Calculated properties

Calculations on monoclinic Li2SnO3 (space group C2/m, No. 12) (temperature: 300) with PET-MAD, anharmonic (SCPH), at 300 K, on a structure that the potential relaxed and DFT didn't yield a mean atomic volume at 300 K by SCPH with a machine-learned force field (MLFF) of 10.14 Å3/atom and a lattice vibrational entropy at T = 300 K (SCPH, ML force field) of 105.0 J/(mol K).

Calculations on orthorhombic Al3P2N (space group Cmc21, No. 36) with PBEsol yield a one-third of the trace of the high-frequency dielectric tensor of 8.146, an average linear thermal expansion coefficient at 300 K of 2.956 ppm/K, an overall Grueneisen parameter (T = 300 K) of 0.519, an isobaric heat capacity at 300 K of 115.44 J/(mol K), an absolute entropy at 298.15 K of 107.88 J/(mol K) and a long-wavelength refractive index n_∞ averaged over polarisation directions of 2.854.

With PBEsol, we obtain for cubic Sn3PbSe4 (space group Pm-3m, No. 221) an average linear thermal expansion coefficient at 300 K of 22.64 ppm/K, an overall Grueneisen parameter (T = 300 K) of 2.571, an isobaric heat capacity at 300 K of 206.48 J/(mol K) and an absolute entropy at 298.15 K of 387.36 J/(mol K).

Calculations on tetragonal ZrTiNi2Sn2 (space group P-4m2, No. 115) with PBEsol yield an average linear thermal expansion coefficient at 300 K of 8.381 ppm/K, an overall Grueneisen parameter (T = 300 K) of 1.569, an isobaric heat capacity at 300 K of 141.06 J/(mol K) and an absolute entropy at 298.15 K of 180.36 J/(mol K).

In the lab, CoAsS (Pca21) shows a heat capacity of 68.7 J/(mol K) (283 to 373 K, mean over range). Calculations on cubic CoAsS (space group P213, No. 198) with PBEsol yield a wavenumber of the lowest-lying optical phonon at the Brillouin zone centre (negative if imaginary) of 159.0 cm^-1, an average linear thermal expansion coefficient at 300 K of 7.653 ppm/K, an overall Grueneisen parameter (T = 300 K) of 1.418, an isobaric heat capacity at 300 K of 65.22 J/(mol K) and an absolute entropy at 298.15 K of 65.01 J/(mol K).

Calculations on LuBSe3 (space group R-3c) with PET-OMAD-S (machine-learned potential) yield a wavenumber of the lowest-lying optical phonon at the Brillouin zone centre (negative if imaginary) of 26.36 cm^-1, an average linear thermal expansion coefficient at 300 K of 14.88 ppm/K, an overall Grueneisen parameter (T = 300 K) of 1.586, an isobaric heat capacity at 300 K of 111.80 J/(mol K) and an absolute entropy at 298.15 K of 185.65 J/(mol K).

Calculations on tetragonal Nd4Ti4O9Se5 (space group P4/mmm, No. 123) with a learned potential, harmonic, on a structure that the potential relaxed and DFT didn't yield an upper-to-lower edge frequency ratio of the lowest phonon band gap (machine-learning potential, 1 if no gap) of 1.11, a vibrational zero-point energy calculated with a machine learning force field of 49.9 meV per atom and a MLIP vibrational entropy S_vib at 298 K of 563 J/(mol K).

Calculations on antiperovskite Sc3InN (space group Pm-3m, No. 221) with PBEsol, harmonic, at constant volume yield a harmonic C_v(298 K) from PBEsol of 108.5 J/(mol K).